Simulation summary

formula, space group, method, remark, CBM effective mass [m₀]
CsHF, C2/m, SCAN+rVV10, doubtful, 0.76
In₄P₃Sb, Pmm2, r2SCAN+SOC, doubtful: the gap is so narrow that the bands may be inverted, 0.04